[r2SCAN] GdAlO3 perovskite (Pnma): mass-specific heat capacity at room temperature = 0.401 J g⁻¹ K⁻¹
[r2SCAN] zinc-blende AlAs (F-43m): mass-specific heat capacity at room temperature = 0.432 J g⁻¹ K⁻¹